DFT results

With r²SCAN+rVV10, we obtain for (N2)(AsF5) [P1] a heat of formation of -1.7 eV per atom. With r2SCAN, we obtain for Nb2TaHf [No. 123] an interband contribution to ε_2 at 0.5 eV of 65, an interband contribution to ε_2 at 0.75 eV of 36, an interband contribution to ε_2 at 1 eV of 37, an interband contribution to ε_2 at 1.25 eV of 24, an interband contribution to ε_2 at 1.5 eV of 20 and an interband contribution to ε_2 at 2 eV of 10. With r2SCAN, we obtain for CuBi3Ba4O12 [No. 229] an average volume per atom of 15 Å3/atom. With r²SCAN+SOC, we obtain for electron carriers in SeO2 [No. 19] a peak thermoelectric power factor per relaxation time at 300 K of 20 ×10¹⁰ W/(m K² s), a peak thermoelectric power factor per relaxation time at 600 K of 46 ×10¹⁰ W/(m K² s) and a peak thermoelectric power factor per relaxation time at 900 K of 60 ×10¹⁰ W/(m K² s). Calculations on AuAg2Sc [No. 59] with r2SCAN yield a Sc 3d PDOS at E_F (states/eV/Sc atom) of 0.74, an Ag 4d PDOS at E_F (states/eV/Ag atom) of 0.036 and an Au 5d PDOS at E_F (states/eV/Au atom) of 0.044. Calculations on P42/n Hf3Ge(100) on R-3 La4Ti3O12(10-14) with r²SCAN+rVV10 with HSE06 band edges (remark: this method failed a lab check: a barrier's change between two metals on one substrate) yield a φ_Bn of 0.53 eV and a φ_Bp of 3.97 eV. With r²SCAN+rVV10, we obtain for a cubic HfRu (111)/hexagonal BaAgP (0001) stack a shortest nearest-neighbour distance across the interface of 2.44 Å and an interface dipole Δ of 2.79 eV. Calculations on VMg2O4 [No. 12] with PBEsol yield a largest atomic spin magnetic moment of 0.830 μ_B. With r²SCAN+U, we obtain for FeCoSr2O6 [No. 139] a mean Bader atomic volume of strontium of 15.1 Å3, a mean Bader atomic volume of cobalt of 7.0 Å3, a mean Bader atomic volume of iron of 6.6 Å3 and a mean Bader atomic volume of oxygen of 11.7 Å3. Calculations on Ba2MgAsP [Cmc21] with r²SCAN+rVV10 yield a Bader partial charge averaged over Ba sites of 1.29 e, a Bader partial charge averaged over Mg sites of 1.55 e, a Bader partial charge averaged over As sites of -2.07 e and a Bader partial charge averaged over P sites of -2.05 e. Calculations on the Cd3Ti3O (111) surface [No. 227] with r²SCAN+rVV10 yield a γ_surf of 1.2 J m-2. With MS1, we obtain for Cr2Zr3C2N3 [No. 107] (remark: doubtful: it includes the strain energy of another functional's geometry) a heat of formation of -0.9 eV per atom. With HSE06, we obtain for MnP-type RhSb a calculated bandgap energy of 0.0 eV. With r²SCAN with HSE06 band edges, we obtain for a missing oxygen atom in β-Y2Si2O7 (site 2c at 0 0 0.5, in the growth that favours it most) (remark: further charges may be stable) a defect formation energy of the +2 charge state for E_F at the valence band edge of -6.82 eV and a defect formation energy of the 0 charge state for E_F at the valence band edge of 1.40 eV. With r2SCAN, we obtain for IrMgSr2O6 [No. 87] a site magnetic moment (max.) of 1.11 μ_B, a saturation magnetisation μ_0M_s of 0.00 T and an energetic preference for ferromagnetism over the lowest-lying alternative ordering of -83 meV per magnetic atom. With r²SCAN+rVV10, we obtain for RaAs3 [No. 12] a DOS at E_F with SOC of 0.04 per eV per atom.